First-principles data

When Cl2F4PtRb2 in I4/mmm is calculated with r2SCAN+rVV10, the maximum Brillouin figure of merit n⁷p²/(ρv) is 425 10⁻⁹ m² s/kg, the pressure derivative of the average refractive index (dn/dP) is 39.10 10⁻³ per GPa, the max. stress optical coefficient (SOC) is 54.41 per TPa and the maximum acousto-optical figure of merit n⁶p²/(ρv³) for longitudinal sound waves is 228.53 10⁻¹⁵ s³/kg. We ran r2SCAN+rVV10 on GeSSeSr in Cmc2_1 and found that its maximum Brillouin figure of merit n⁷p²/(ρv) is 26411 10⁻⁹ m² s/kg, its pressure derivative of the average refractive index (dn/dP) is 73.53 10⁻³ per GPa, its max. stress optical coefficient (SOC) is 105.7 per TPa and its maximum acousto-optical figure of merit n⁶p²/(ρv³) for longitudinal sound waves is 528.91 10⁻¹⁵ s³/kg. We ran r2SCAN+rVV10 on tetragonal BaO2 in I4/mmm and found that its maximum Brillouin figure of merit n⁷p²/(ρv) is 165.7 10⁻⁹ m² s/kg, its pressure derivative of the average refractive index (dn/dP) is 4.55 10⁻³ per GPa, its max. stress optical coefficient (SOC) is 11.2 per TPa and its maximum acousto-optical figure of merit n⁶p²/(ρv³) for longitudinal sound waves is 12.06 10⁻¹⁵ s³/kg.